Computed values

At the LDA level, TiCoBi (space group F-43m) shows a conduction-band effective mass of 1.99 mₑ.

At the rSCAN level, KO3Br (space group R3m) (at 1.5 GPa) shows a calculated bandgap energy of 3.85 eV.

At the r2SCAN level, beta-vanadium oxyphosphate shows a calculated smallest valence-to-conduction band separation at the same k-point of 2.02 eV.

According to r2SCAN, trigonal Re<sub>3</sub>B<sub>2</sub>C (space group P3m1) has a mass per unit volume of 15.92 g/cm³, an energy above the convex hull of competing phases of 21 meV per atom, a cohesive energy E<sub>c</sub> of 7.35 eV atom⁻¹ and a DOS at E<sub>F</sub> of 0.23 per eV per atom.